Calculated properties

1. SrGeOSe2 (No. 19): DFT (r2SCAN) number of 4s electrons per germanium atom in filled states 0.9, occupied Ge 4s band center relative to the valence band maximum -8.66 eV, number of 4p electrons per germanium atom in filled states 1.6, occupied Ge 4p band center relative to the valence band maximum -5.04 eV, number of 2p electrons per oxygen atom in filled states 5.0, occupied O 2p band center relative to the valence band maximum -3.98 eV
2. Pd6FeMn (No. 123): DFT (r2SCAN) wavelength at the reflectance minimum 570 nm, minimum reflectance of the dip 56 %
3. Ti3Sc5N8 (No. 166): DFT (r2SCAN) mean linear CTE at 300 K 7.6 ppm/°C, linear thermal expansivity α averaged over the range 300–1000 K 9.2 ppm/°C, fully quasi-harmonic thermal expansion coefficient at 300 K 7.9 ppm/°C, electronic thermal expansion coefficient α_el 0.1 ppm/°C, mean Gruneisen coefficient γ(300 K) 1.82, (∂P/∂T)_V at 300 K 5.4 MPa/K
4. Zn4CoY (No. 216): DFT (r2SCAN) Drude plasma frequency 0.43 eV, Fermi velocity v_F (rms) 1.50 ×10⁵ m/s, electrical resistivity times electron MFP 439 ×10⁻¹⁶ Ω m²
5. ordered HgI1.5Cl0.5 (No. 25): r2SCAN+rVV10 average volume per atom 36.8 Å^3/atom
6. Fe3IBr7 (No. 1): r2SCAN+U+rVV10 energy above hull (E_hull) 80 meV atom⁻¹, volumetric mass density 4.61 g/cm^3, ΔE_f with SOC -0.615 eV/atom
7. Zr2ScMgN4 (No. 74): DFT (r2SCAN) bulk elastic modulus 215 GPa
8. Tl2Na3Br5 (No. 12), (100) facet, slab thickness = 12.6 Å: PET-MAD-S 1.6 (machine-learned potential) surface energy γ 0.22 J/m2